First-principles data

Compound & Symmetry & Functional & Result \\
\hline
orthorhombic AgSr & #62 & r2SCAN & nearest neighbours (Ag–Ag) 2.89 Å; nearest neighbours (Sr–Ag) 3.33 Å \\
monoclinic NpO6Rb2Sr2 & #12 & r2SCAN & nearest neighbours (Np–O) 2.08 Å; nearest neighbours (Sr–O) 2.49 Å; nearest neighbours (Rb–O) 2.88 Å \\
monoclinic F7O4RbRe2 & #13 & r²SCAN+rVV10 & nearest neighbours (Re–O) 1.68 Å; nearest neighbours (Re–F) 1.86 Å; nearest neighbours (Rb–F) 2.84 Å \\
tetragonal FeRh3Zr4 & #123 & r2SCAN & nearest neighbours (Zr–Fe) 2.79 Å; nearest neighbours (Zr–Rh) 2.80 Å \\
AgPSe4 & P-1 & r²SCAN+rVV10 & nearest neighbours (P–Se) 2.20 Å; nearest neighbours (Ag–Se) 2.51 Å \\
AlSnO(BO3) & Pnma & r2SCAN & nearest neighbours (B–O) 1.37 Å; nearest neighbours (Al–O) 1.84 Å; nearest neighbours (Sn–O) 2.17 Å \\
monoclinic CsCuS4W & #11 & r²SCAN+rVV10 & nearest neighbours (W–S) 2.19 Å; nearest neighbours (Cu–S) 2.28 Å; nearest neighbours (Cs–S) 3.51 Å \\
monoclinic RhSSe2Th4 & #10 & r²SCAN+rVV10 & nearest neighbours (Rh–Th) 2.80 Å; nearest neighbours (Th–S) 2.86 Å; nearest neighbours (Th–Se) 3.01 Å \\
NaMnO4 & P21/c & r2SCAN & nearest neighbours (Mn–O) 1.59 Å; nearest neighbours (Na–O) 2.34 Å \\
cubic CuFeZr2 & #225 & r2SCAN & nearest neighbours (Zr–Cu) 2.80 Å; nearest neighbours (Zr–Fe) 2.80 Å \\
Sr7HfN6 & Pbcn & r2SCAN & nearest neighbours (Hf–N) 2.05 Å; nearest neighbours (Sr–N) 2.49 Å \\
Sc4N3F2 & C2/m & r2SCAN & nearest neighbours (Sc–N) 2.10 Å; nearest neighbours (Sc–F) 2.24 Å \\
tetragonal Ga9InSn2 & #123 & r2SCAN & nearest neighbours (Ga–Ga) 2.80 Å; nearest neighbours (In–Ga) 2.80 Å; nearest neighbours (Ga–Sn) 3.00 Å \\
Na5InO4 & Pmmn & r2SCAN & nearest neighbours (In–O) 2.07 Å; nearest neighbours (Na–O) 2.29 Å \\
Sc5RhPt4 & P4/mmm & r2SCAN & nearest neighbours (Sc–Rh) 2.81 Å; nearest neighbours (Sc–Pt) 2.83 Å \\
orthorhombic FrHgPo & #71 & r²SCAN+rVV10 & nearest neighbours (Hg–Hg) 2.75 Å; nearest neighbours (Hg–Po) 2.94 Å; nearest neighbours (Fr–Hg) 3.94 Å \\
tetragonal SbSn5Te4 & #139 & r²SCAN+rVV10 & nearest neighbours (Sn–Sb) 3.06 Å; nearest neighbours (Sn–Te) 3.13 Å \\
orthorhombic Au2Mg2Sc & #59 & r2SCAN & nearest neighbours (Mg–Au) 2.77 Å; nearest neighbours (Sc–Au) 2.80 Å \\
rhombohedral La2SrY & #160 & r2SCAN & nearest neighbours (La–Y) 3.67 Å; nearest neighbours (Sr–Sr) 3.85 Å \\
CaAl7 & Fm-3m & r2SCAN & nearest neighbours (Al–Al) 2.93 Å; nearest neighbours (Ca–Al) 2.93 Å \\
orthorhombic BaGeN2 & #64 & r2SCAN & nearest neighbours (Ge–N) 1.84 Å; nearest neighbours (Ba–N) 2.72 Å \\
Mg6Ni2Ag & Immm & r2SCAN & nearest neighbours (Ni–Ni) 2.28 Å; nearest neighbours (Mg–Ni) 2.56 Å; nearest neighbours (Mg–Ag) 2.82 Å \\
Ag14ZnSi & Amm2 & r2SCAN & nearest neighbours (Ag–Si) 2.80 Å; nearest neighbours (Ag–Zn) 2.80 Å; nearest neighbours (Ag–Ag) 2.85 Å \\
K3Er2BiTe6 & C2/m & r²SCAN+rVV10 & nearest neighbours (Er–Te) 3.07 Å; nearest neighbours (Bi–Te) 3.13 Å; nearest neighbours (K–Te) 3.45 Å \\